La₂NbO₈Ta in P2, monoclinic, sheared by +2.25% between the [100] and [010] axes
functional: r²SCAN
mean electron mass: 2.45 electron masses

IrTeI in P3m1
functional: r2SCAN+D3(BJ)
remark: doubtful: two programs disagree under rev-vdW-DF2
mean electron mass: 0.55 electron masses

BGaInN₄Sc in Pm, monoclinic
functional: r²SCAN
mean electron mass: 0.24 electron masses

Li3In(PO4)2 in C2/m
functional: r²SCAN
mean electron mass: 0.61 electron masses

BCuSSe in Cc, monoclinic, at p = 12 GPa
functional: HSE06
mean electron mass: 0.37 electron masses

CuGaHg₂Se₄ in I4̄2m, tetragonal
functional: HISS+SOC
mean electron mass: 0.08 electron masses

CaCl₁₈Cs₂Ta₆ in R3̄, rhombohedral
functional: r²SCAN
mean electron mass: 12.00 electron masses

MgCd2ZnTe4 in Pmm2
functional: PBEsol
mean electron mass: 0.09 electron masses